Computed values

Ti3Ni3GeSi2 [Imm2, orthorhombic] / PBEsol / unit cell volume (18 atoms): 255.3 Å³
olivine-type Mg2SiS4 [Pnma, orthorhombic] / HSE06 / unit-cell volume: 560.3 Å³ / number of formula units Z: 4 / volume per atom: 20.01 Å³
kotulskite (palladium monotelluride) / HSE06 / conventional cell volume (4 atoms): 85.32 Å³
Sc2Ru4GaIn [P4/mmm, tetragonal] / PBEsol / unit cell volume: 122.7 Å³ / number of formula units Z: 1
Ni4PtCu [Cmmm, orthorhombic] / r2SCAN / unit cell volume (12 atoms): 139.0 Å³
VMoCoAgZnSi [P1, triclinic] / r2SCAN / volume of the conventional unit cell (78 atoms): 1045 Å³ / volume per atom: 13.40 Å³
SMoO6 [P4/mbm, tetragonal] / r2SCAN / cell volume V: 171.3 Å³ / number of formula units Z: 2
AgAuCuNbTe4 [P222, orthorhombic] / PBEsol / unit-cell volume (Z = 1): 227.7 Å³ / volume per atom: 28.46 Å³